Simulation summary

Crystal, Space group, Theory, Result
Ba3Zn2Bi4, C2/m, r²SCAN+rVV10, Im ε_inter at ħω = 0.5 eV 29; Im ε_inter at ħω = 0.75 eV 20; Im ε_inter at ħω = 1 eV 9.7; Im ε_inter at ħω = 1.25 eV 13; Im ε_inter at ħω = 1.5 eV 13; Im ε_inter at ħω = 2 eV 13
CeMgPN, R-3m, HSE06, theoretical bandgap energy 1.75 eV